Computed values

According to r2SCAN, TlAgF₆ in #2 has a cell volume of 121.3 Å³ and a number of atoms in the cell of 8.
According to PBEsol, In2AgF3 in P-3m1 has a cell volume of 102.8 Å³ and a number of formula units Z of 1.